Crystal, Space group, Theory, Number of 5d electrons per iridium atom in filled states, Occupied Ir 5d band centre relative to EF [eV], Number of 4s electrons per arsenic atom in filled states, Occupied As 4s band centre relative to EF [eV], Number of 4p electrons per arsenic atom in filled states, Occupied As 4p band centre relative to EF [eV]
La2MnIr3As4, P-4m2, r2SCAN, 8.0, -3.07, 1.5, -12.04, 3.5, -4.46